compound, symmetry, functional, result
Co3Ir, Pmm2, DFT (r2SCAN), on-site magnetic moment m_Ir 0.61 μB
Cs2CrTiS4, Fddd, r2SCAN+rVV10, on-site magnetic moment m_Cr 3.00 μB; on-site magnetic moment m_Ti 0.33 μB
Mo3Mn3N, Fd-3m, DFT (r2SCAN), on-site magnetic moment m_Mo -0.20 μB
Li6Eu2P5, I4/mmm, DFT (r2SCAN), on-site magnetic moment m_Eu 6.70 μB
Sc4CBiSb, Cmcm, DFT (r2SCAN), on-site magnetic moment m_C -0.05 μB
Pu(HSO4)2(SO4), P-1, r2SCAN+U, on-site magnetic moment m_Pu 3.63 μB
LaHf2Zn9, R-3m, DFT (r2SCAN), on-site magnetic moment m_La 0.06 μB; on-site magnetic moment m_Hf 0.44 μB
V2MnCo, P4/mmm, DFT (r2SCAN), on-site magnetic moment m_V 0.72 μB; on-site magnetic moment m_Mn -1.02 μB; on-site magnetic moment m_Co 1.40 μB
CrMnNi4Sn2, R-3m, DFT (r2SCAN), on-site magnetic moment m_Cr 3.29 μB; on-site magnetic moment m_Mn 3.81 μB
MoFeNiPt, I-4m2, DFT (r2SCAN), on-site magnetic moment m_Mo -0.47 μB; on-site magnetic moment m_Fe 2.83 μB; on-site magnetic moment m_Ni 0.29 μB
K4MnSc3Te8, R-3m, r2SCAN+rVV10, on-site magnetic moment m_Mn 4.24 μB
FePt3Al, C2/c, DFT (r2SCAN), on-site magnetic moment m_Fe 3.37 μB